Simulation summary

Q: What does r2SCAN give for AgCd₃ (P6̄m2)?
A: The current spin polarisation (positive for majority spin) is 0.00 %, the lowest intraband plasma frequency over all polarization directions is 7.72 eV, the maximum plasma frequency over all directions is 7.77 eV, the product of bulk resistivity and electron mean free path is 11.8 10⁻¹⁶ Ω m², the ρλ figure of merit along the optimum axis is 11.3 10⁻¹⁶ Ω m² and the highest ρλ among the transport axes is 13.0 10⁻¹⁶ Ω m².

Q: What does r2SCAN give for Bi2Te3-type diindium tritelluride?
A: The current spin polarisation (positive for majority spin) is 0.00 %, the lowest intraband plasma frequency over all polarization directions is 2.48 eV, the maximum plasma frequency over all directions is 3.36 eV, the product of bulk resistivity and electron mean free path is 43.8 10⁻¹⁶ Ω m², the ρλ figure of merit along the optimum axis is 29.9 10⁻¹⁶ Ω m² and the highest ρλ among the transport axes is 57.2 10⁻¹⁶ Ω m².

Q: What does r2SCAN give for ScHfTe₃ (R3̄)?
A: The current spin polarisation (positive for majority spin) is 0.00 %, the lowest intraband plasma frequency over all polarization directions is 1.65 eV, the maximum plasma frequency over all directions is 2.23 eV, the product of bulk resistivity and electron mean free path is 39.8 10⁻¹⁶ Ω m², the ρλ figure of merit along the optimum axis is 34.1 10⁻¹⁶ Ω m² and the highest ρλ among the transport axes is 59.7 10⁻¹⁶ Ω m².